| crystal | space group | case | theory | remark | result |
|---|---|---|---|---|---|
| TeO3 | Pnna | holes | HSE06+SOC | - | Seebeck coefficient (1e+18 cm⁻³ doping, 900 K) 802 μV/K; Seebeck coefficient (1e+19 cm⁻³ doping, 900 K) 603 μV/K; Seebeck coefficient (1e+20 cm⁻³ doping, 900 K) 406 μV/K; Seebeck coefficient (1e+21 cm⁻³ doping, 900 K) 213 μV/K |
| Ag2Sc2TiS6 | P-31m | electrons | HSE06+SOC | - | Seebeck coefficient (1e+18 cm⁻³ doping, 900 K) -699 μV/K; Seebeck coefficient (1e+19 cm⁻³ doping, 900 K) -528 μV/K; Seebeck coefficient (1e+20 cm⁻³ doping, 900 K) -332 μV/K; Seebeck coefficient (1e+21 cm⁻³ doping, 900 K) -150 μV/K |
| ZnPtF₆ | R-3 | free holes | HSE06+SOC | The holes are so heavy that they may hop rather than move in bands, which the calculation assumes | Seebeck coefficient (1e+18 cm⁻³ doping, 900 K) 860 μV/K; Seebeck coefficient (1e+19 cm⁻³ doping, 900 K) 661 μV/K; Seebeck coefficient (1e+20 cm⁻³ doping, 900 K) 462 μV/K; Seebeck coefficient (1e+21 cm⁻³ doping, 900 K) 260 μV/K |
| beta-gallium mononitride | - | electron transport | r2SCAN+SOC | - | Seebeck coefficient (1e+18 cm⁻³ doping, 900 K) -418 μV/K; Seebeck coefficient (1e+19 cm⁻³ doping, 900 K) -227 μV/K; Seebeck coefficient (1e+20 cm⁻³ doping, 900 K) -82 μV/K |
| PbAlO(BO₃) | Pnma | electron transport | r2SCAN+SOC | - | Seebeck coefficient (1e+18 cm⁻³ doping, 900 K) -747 μV/K; Seebeck coefficient (1e+19 cm⁻³ doping, 900 K) -548 μV/K; Seebeck coefficient (1e+20 cm⁻³ doping, 900 K) -350 μV/K; Seebeck coefficient (1e+21 cm⁻³ doping, 900 K) -156 μV/K |
| SiO2 | C2221 | holes | r2SCAN+SOC | - | Seebeck coefficient (1e+18 cm⁻³ doping, 900 K) 816 μV/K; Seebeck coefficient (1e+19 cm⁻³ doping, 900 K) 618 μV/K; Seebeck coefficient (1e+20 cm⁻³ doping, 900 K) 420 μV/K; Seebeck coefficient (1e+21 cm⁻³ doping, 900 K) 225 μV/K |
| Sr₃Sc₂O₆ | I4/mmm | electron transport | r2SCAN+SOC | - | Seebeck coefficient (1e+18 cm⁻³ doping, 900 K) -659 μV/K; Seebeck coefficient (1e+19 cm⁻³ doping, 900 K) -461 μV/K; Seebeck coefficient (1e+20 cm⁻³ doping, 900 K) -262 μV/K; Seebeck coefficient (1e+21 cm⁻³ doping, 900 K) -77 μV/K |
| Ca₄In₂N | I4₁/amd | electron transport | HSE06+SOC | - | Seebeck coefficient (1e+18 cm⁻³ doping, 900 K) 22 μV/K; Seebeck coefficient (1e+19 cm⁻³ doping, 900 K) 22 μV/K; Seebeck coefficient (1e+20 cm⁻³ doping, 900 K) 22 μV/K; Seebeck coefficient (1e+21 cm⁻³ doping, 900 K) 25 μV/K |
| YPdAs | Pnma | free holes | r2SCAN+SOC | The undoped crystal's own electrons and holes change the coefficient by 10 μV/K or more up to 10¹⁹ per cm³ at 300 K, up to 10²⁰ at 600 K and up to 10²⁰ at 900 K, and the second set's often at heavier doping and lower temperature too. Those values, of which some even have their sign reversed, hang on the gap, and on giving electrons and holes the same relaxation time. r2SCAN can close a real gap. HSE06 gives these bands a gap of 0.02 eV | Seebeck coefficient (1e+18 cm⁻³ doping, 900 K) -19 μV/K; Seebeck coefficient (1e+19 cm⁻³ doping, 900 K) -13 μV/K; Seebeck coefficient (1e+20 cm⁻³ doping, 900 K) 36 μV/K; Seebeck coefficient (1e+21 cm⁻³ doping, 900 K) 49 μV/K |
| LaGaTeO₆ | P-31c | electron transport | HSE06+SOC | - | Seebeck coefficient (1e+18 cm⁻³ doping, 900 K) -561 μV/K; Seebeck coefficient (1e+19 cm⁻³ doping, 900 K) -365 μV/K; Seebeck coefficient (1e+20 cm⁻³ doping, 900 K) -181 μV/K; Seebeck coefficient (1e+21 cm⁻³ doping, 900 K) -57 μV/K |
| thallous dihydrogen phosphate | P2₁/c | electron transport | HSE06+SOC | - | Seebeck coefficient (1e+18 cm⁻³ doping, 900 K) -687 μV/K; Seebeck coefficient (1e+19 cm⁻³ doping, 900 K) -488 μV/K; Seebeck coefficient (1e+20 cm⁻³ doping, 900 K) -291 μV/K; Seebeck coefficient (1e+21 cm⁻³ doping, 900 K) -109 μV/K |
| CaZnSi₃O₈ | P-1 | free holes | r2SCAN+SOC | The holes are so heavy that they may hop rather than move in bands, which the calculation assumes | Seebeck coefficient (1e+18 cm⁻³ doping, 900 K) 796 μV/K; Seebeck coefficient (1e+19 cm⁻³ doping, 900 K) 598 μV/K; Seebeck coefficient (1e+20 cm⁻³ doping, 900 K) 399 μV/K; Seebeck coefficient (1e+21 cm⁻³ doping, 900 K) 198 μV/K |
| Cu₂InGaTe₄ | I-42m | electron transport | r2SCAN+SOC | The undoped crystal's own electrons and holes change the coefficient by 10 μV/K or more up to 10¹⁸ per cm³ at 300 K, up to 10¹⁹ at 600 K and up to 10¹⁹ at 900 K, and the second set's often at heavier doping and lower temperature too. Those values hang on the gap, and on giving electrons and holes the same relaxation time. r2SCAN usually makes a gap too narrow. HSE06 gives these bands a gap of 0.62 eV | Seebeck coefficient (1e+18 cm⁻³ doping, 900 K) -94 μV/K; Seebeck coefficient (1e+19 cm⁻³ doping, 900 K) -133 μV/K; Seebeck coefficient (1e+20 cm⁻³ doping, 900 K) -133 μV/K |
| tetragonal zinc(II) fluoride | - | electron transport | HSE06+SOC | - | Seebeck coefficient (1e+18 cm⁻³ doping, 900 K) -535 μV/K; Seebeck coefficient (1e+19 cm⁻³ doping, 900 K) -338 μV/K; Seebeck coefficient (1e+20 cm⁻³ doping, 900 K) -156 μV/K |
| AgZnPS4 | I-4 | electrons | HSE06+SOC | - | Seebeck coefficient (1e+18 cm⁻³ doping, 900 K) -791 μV/K; Seebeck coefficient (1e+19 cm⁻³ doping, 900 K) -593 μV/K; Seebeck coefficient (1e+20 cm⁻³ doping, 900 K) -395 μV/K; Seebeck coefficient (1e+21 cm⁻³ doping, 900 K) -197 μV/K |
| silver pyrotungstate | P-1 | free holes | r2SCAN+SOC | - | Seebeck coefficient (1e+18 cm⁻³ doping, 900 K) 768 μV/K; Seebeck coefficient (1e+19 cm⁻³ doping, 900 K) 571 μV/K; Seebeck coefficient (1e+20 cm⁻³ doping, 900 K) 372 μV/K; Seebeck coefficient (1e+21 cm⁻³ doping, 900 K) 174 μV/K |
| Sr₂ZnZrS₅ | Cmc2₁ | electron transport | HSE06+SOC | - | Seebeck coefficient (1e+18 cm⁻³ doping, 900 K) -619 μV/K; Seebeck coefficient (1e+19 cm⁻³ doping, 900 K) -420 μV/K; Seebeck coefficient (1e+20 cm⁻³ doping, 900 K) -224 μV/K; Seebeck coefficient (1e+21 cm⁻³ doping, 900 K) -55 μV/K |
| double perovskite Ba₂YSbO₆ | Fm-3m | free holes | r2SCAN+SOC | - | Seebeck coefficient (1e+18 cm⁻³ doping, 900 K) 846 μV/K; Seebeck coefficient (1e+19 cm⁻³ doping, 900 K) 648 μV/K; Seebeck coefficient (1e+20 cm⁻³ doping, 900 K) 450 μV/K; Seebeck coefficient (1e+21 cm⁻³ doping, 900 K) 251 μV/K |
| Na₂Ba₂B₁₀O₁₇(OH)₂ | C2 | free holes | HSE06+SOC | The holes are so heavy that they may hop rather than move in bands, which the calculation assumes | Seebeck coefficient (1e+18 cm⁻³ doping, 900 K) 765 μV/K; Seebeck coefficient (1e+19 cm⁻³ doping, 900 K) 567 μV/K; Seebeck coefficient (1e+20 cm⁻³ doping, 900 K) 368 μV/K; Seebeck coefficient (1e+21 cm⁻³ doping, 900 K) 161 μV/K |
| AgTeSe₃ | C2/m | electron transport | r2SCAN+SOC | The undoped crystal's own electrons and holes change the coefficient by 10 μV/K or more up to 10²⁰ per cm³ at 300 K, up to 10²⁰ at 600 K and up to 10²⁰ at 900 K, and the second set's often at heavier doping and lower temperature too. Those values hang on the overlap, and on giving electrons and holes the same relaxation time. r2SCAN can close a real gap. HSE06 gives these bands a gap of 0.16 eV | Seebeck coefficient (1e+18 cm⁻³ doping, 900 K) -39 μV/K; Seebeck coefficient (1e+19 cm⁻³ doping, 900 K) -41 μV/K; Seebeck coefficient (1e+20 cm⁻³ doping, 900 K) -58 μV/K; Seebeck coefficient (1e+21 cm⁻³ doping, 900 K) -58 μV/K |
| anti-CdI2-type ditantalum carbide | - | electron transport | r2SCAN+SOC | The undoped crystal's own electrons and holes change the coefficient by 10 μV/K or more up to 10²¹ per cm³ at 300 K, up to 10²¹ at 600 K and up to 10²¹ at 900 K, and the second set's often at heavier doping and lower temperature too. Those values hang on the overlap, and on giving electrons and holes the same relaxation time. r2SCAN can close a real gap. HSE06 gives these bands no gap | Seebeck coefficient (1e+18 cm⁻³ doping, 900 K) -67 μV/K; Seebeck coefficient (1e+19 cm⁻³ doping, 900 K) -67 μV/K; Seebeck coefficient (1e+20 cm⁻³ doping, 900 K) -67 μV/K; Seebeck coefficient (1e+21 cm⁻³ doping, 900 K) -64 μV/K |
| Sr₂AlSiP | P2₁/m | electron transport | HSE06+SOC | - | Seebeck coefficient (1e+18 cm⁻³ doping, 900 K) -111 μV/K; Seebeck coefficient (1e+19 cm⁻³ doping, 900 K) -450 μV/K; Seebeck coefficient (1e+20 cm⁻³ doping, 900 K) -283 μV/K; Seebeck coefficient (1e+21 cm⁻³ doping, 900 K) -104 μV/K |
| LaCuW₂O₈ | P-1 | free holes | r2SCAN+SOC | The undoped crystal's own electrons and holes change the coefficient by 10 μV/K or more up to 10¹⁸ per cm³ at 900 K, and the second set's often at heavier doping and lower temperature too. Those values hang on the gap, and on giving electrons and holes the same relaxation time. r2SCAN usually makes a gap too narrow. HSE06 gives these bands a gap of 2.63 eV | Seebeck coefficient (1e+18 cm⁻³ doping, 900 K) 758 μV/K; Seebeck coefficient (1e+19 cm⁻³ doping, 900 K) 582 μV/K; Seebeck coefficient (1e+20 cm⁻³ doping, 900 K) 384 μV/K; Seebeck coefficient (1e+21 cm⁻³ doping, 900 K) 183 μV/K |